Computed values

1. tetragonal AlGa2PdY (I-4m2): r2SCAN width of hyperbolic range 0.00 eV, mean interband ε2 from 800 to 2500 nm 30
2. tetragonal AgSc8 (I4/mmm): r2SCAN width of hyperbolic range 0.00 eV, mean interband ε2 from 800 to 2500 nm 32
3. tetragonal AlPt7Si2 (I4/mmm): r2SCAN width of hyperbolic range 0.00 eV, mean interband ε2 from 800 to 2500 nm 42
4. LaAu2InGa (P4/nmm): r2SCAN width of hyperbolic range 0.00 eV, mean interband ε2 from 800 to 2500 nm 35
5. tetragonal ordered Zr0.5Ti0.5Zn (P4/mmm): r2SCAN width of hyperbolic range 0.00 eV, mean interband ε2 from 800 to 2500 nm 36
6. orthorhombic AlZn3Ba2 (Fmmm): r2SCAN width of hyperbolic range 0.00 eV, mean interband ε2 from 800 to 2500 nm 32
7. orthorhombic Pd3Fe (Imm2): r2SCAN width of hyperbolic range 0.00 eV, mean interband ε2 from 800 to 2500 nm 40
8. YAuAl (Pnma): r2SCAN width of hyperbolic range 0.00 eV, mean interband ε2 from 800 to 2500 nm 31
9. trigonal V2ScBaO8 (P-3m1): r2SCAN width of hyperbolic range 0.18 eV, mean interband ε2 from 800 to 2500 nm 0.59
10. orthorhombic Zn8Mg3Sr3 (Immm): r2SCAN width of hyperbolic range 0.00 eV, mean interband ε2 from 800 to 2500 nm 50
11. orthorhombic Al2Pt3Rh (Pmc21): r2SCAN width of hyperbolic range 0.00 eV, mean interband ε2 from 800 to 2500 nm 42
12. orthorhombic ZnLa2Si (Imm2): r2SCAN width of hyperbolic range 0.00 eV, mean interband ε2 from 800 to 2500 nm 35